DFT results

optB88-vdW gives B2 MnPd in Pm-3m (remark: not the ground state) a unit cell volume of 30.27 Å³, a number of formula units Z of 1 and a volume per atom of 15.14 Å³.
revTPSS predicts that BiFeO3 in R3m has a unit cell volume (hexagonal axes) of 191.6 Å³ and a number of atoms in the cell of 15.
DFT (PBEsol) predicts that Cd2MnTe3 in Cm has a unit cell volume (Z = 2) of 386.7 Å³ and a volume per atom of 32.22 Å³.
PBEsol+D3(BJ) gives RbZnAs in P-6m2 a unit cell volume of 78.98 Å³, a number of atoms in the cell of 3 and a volume per atom of 26.33 Å³.
DFT (PBEsol) predicts that Zr6AlSiC4 in P-6m2 has a unit cell volume of 182.1 Å³, a number of formula units Z of 1 and a volume per atom of 15.17 Å³.
DFT-LDA gives Pb2SnTiO6 in P4/mmm a unit cell volume of 125.0 Å³, a number of formula units Z of 1 and a volume per atom of 12.50 Å³.
r2SCAN meta-GGA predicts that CsW4O12 in Im-3m has a unit cell volume (34 atoms) of 461.4 Å³ and a volume per atom of 13.57 Å³.
MS-PBEl gives Mg2Fe3Ga in R-3m a unit cell volume (hexagonal axes) of 266.4 Å³, a number of atoms in the cell of 18 and a volume per atom of 14.80 Å³.
B3LYP predicts that CaB2O4 in Cccm has a unit cell volume of 276.9 Å³, a number of atoms in the cell of 28 and a volume per atom of 9.889 Å³.
r2SCAN meta-GGA predicts that RbAlSi in P63/mmc has a unit cell volume of 182.3 Å³ and a number of formula units Z of 2.
rev-vdW-DF2 gives LaInCl6 in C2/c a unit cell volume (Z = 4) of 969.5 Å³ and a volume per atom of 30.30 Å³.
r2SCAN+D4 gives W2SeS3 in P6_3/mmc a unit cell volume of 453.4 Å³, a number of formula units Z of 4 and a volume per atom of 18.89 Å³.
r2SCAN meta-GGA gives HfZn3 in Cmcm a unit cell volume (16 atoms) of 251.2 Å³.
MACE-MPA-0 (machine-learned potential) predicts that MgZnO2 in Cm has a unit cell volume of 98.07 Å³ and a number of atoms in the cell of 8.
r2SCAN+rVV10 gives PuBi in Fm-3m a unit cell volume (8 atoms) of 268.5 Å³ and a volume per atom of 33.56 Å³.
MS-PBEl predicts that MnP-type ZrTe has a unit cell volume of 194.8 Å³ and a number of formula units Z of 4.
r2SCAN+rVV10 gives CaAuBi in P4/nmm a unit cell volume (Z = 2) of 159.6 Å³.
MACE-MPA-0 (machine-learned potential) gives Cs3La3Te2S4 in P1 a unit cell volume (Z = 1) of 448.5 Å³ and a volume per atom of 37.37 Å³.
HSEsol gives CaAu2Si2 in Fmmm a unit cell volume of 368.7 Å³ and a number of formula units Z of 4.
PET-OMAD-S+D3(BJ) (machine-learned potential) predicts that Mg2SSe in P-4m2 has a unit cell volume of 94.07 Å³ and a number of formula units Z of 1.
revPBE+D3 gives beta-FeSO4 (remark: D3 may have made this false) a unit cell volume (Z = 4) of 287.8 Å³ and a volume per atom of 11.99 Å³.
DFT (PBEsol) predicts that La2BiAlO6 in Fm-3m has a unit cell volume (Z = 4) of 542.1 Å³.
r2SCAN+rVV10 predicts that Y3BiTe2 in Immm has a unit cell volume (12 atoms) of 356.9 Å³ and a volume per atom of 29.74 Å³.
r2SCAN meta-GGA predicts that Cs5BaPd9Se12 in Cmme has a unit cell volume (Z = 4) of 3121 Å³.